Simulation summary

When LaAgPt2Tl2 (space group Cccm) is calculated with GGA-PBEsol, the cell volume (24 atoms) is 518.9 Å³.

When tetragonal Fe1 Rh4 (space group No. 87) is calculated with r²SCAN, the cell volume is 135.2 Å³, the number of formula units Z is 2 and the volume per atom is 13.52 Å³.

When tetragonal Al1 Co1 Pt1 Ti1 (space group No. 93) is calculated with GGA-PBEsol, the cell volume is 216.6 Å³, the number of formula units Z is 4 and the volume per atom is 13.54 Å³.

We ran LDA on RbTiSSe (space group Pmm2) and found that its cell volume (4 atoms) is 118.8 Å³.

When Mg2Cd2HgSe5 (space group P3m1) is calculated with MACE-MPA-0 (machine-learned potential), the cell volume is 583.2 Å³, the number of formula units Z is 2 and the volume per atom is 29.16 Å³.

We ran GGA-PBE on beta-Sn3N4 and found that its cell volume (Z = 2) is 243.7 Å³.

When tetragonal Au1 Cu1 Hf2 Si4 (space group No. 115) is calculated with GGA-PBEsol, the cell volume is 124.4 Å³ and the number of formula units Z is 1.

When monoclinic As1 Bi1 Se3 (space group No. 11) is calculated with r²SCAN, the cell volume (10 atoms) is 278.1 Å³ and the volume per atom is 27.81 Å³.

When AlAs (space group Cmcm) is calculated with PET-OMAD-S (machine-learned potential), the cell volume is 143.3 Å³ and the number of formula units Z is 4.

When D019 MoCo3 (space group P63/mmc) is calculated with EAM (force field), the cell volume (Z = 2) is 97.70 Å³.

We ran MACE-MPA-0 (machine-learned potential) on LiZnP (space group F-43m) and found that its cell volume is 190.6 Å³, its number of atoms in the cell is 12 and its volume per atom is 15.88 Å³.

When Tl2Se (space group P-3m1) is calculated with vdW-DF-cx, the cell volume (3 atoms) is 93.66 Å³ and the volume per atom is 31.22 Å³.

We ran GGA-PBEsol on monoclinic Ca2 Cd1 Pd2 (space group No. 12) and found that its cell volume is 220.1 Å³ and its number of atoms in the cell is 10.

We ran GGA-PBEsol on orthorhombic Hf1 In1 Nb5 Sb1 (space group No. 25) and found that its cell volume is 148.2 Å³, its number of atoms in the cell is 8 and its volume per atom is 18.53 Å³.

We ran TM on rhombohedral C1 K1 N1 (space group No. 160) and found that its cell volume (hexagonal axes) is 165.6 Å³, its number of atoms in the cell is 9 and its volume per atom is 18.40 Å³.

We ran r²SCAN+U on monoclinic In2 Te6 Zn3 (space group No. 5) and found that its cell volume is 710.4 Å³ and its number of atoms in the cell is 22.

When triclinic Ga1 H1 Te1 (space group No. 1) is calculated with vdW-DF-cx, the cell volume (6 atoms) is 161.2 Å³.

When trigonal Al1 In1 P2 (space group No. 156) is calculated with SCAN, the cell volume is 91.30 Å³ and the number of formula units Z is 1.

When tetragonal Ag1 Pt1 Ti1 (space group No. 107) is calculated with HISS, the cell volume is 95.92 Å³ and the number of formula units Z is 2.

We ran PET-OMat-S (machine-learned potential) on ZrTi5Zn2In4 (space group I4mm) and found that its cell volume is 445.1 Å³ and its number of formula units Z is 2.

When monoclinic Cd2 Mg2 Se1 Te3 (space group No. 8) is calculated with r²SCAN+rVV10, the cell volume is 515.5 Å³, the number of formula units Z is 2 and the volume per atom is 32.22 Å³.

We ran GGA-PBEsol on orthorhombic Br4 Cd1 Na2 (space group No. 65) and found that its cell volume (Z = 2) is 405.4 Å³ and its volume per atom is 28.96 Å³.

We ran r²SCAN+U+rVV10 on CuTiCl6 (space group P-421m) and found that its cell volume (16 atoms) is 430.1 Å³.

When cubic F6 Pd1 Sr1 (space group No. 225) is calculated with SevenNet-0 (machine-learned potential), the cell volume is 660.5 Å³, the number of atoms in the cell is 32 and the volume per atom is 20.64 Å³.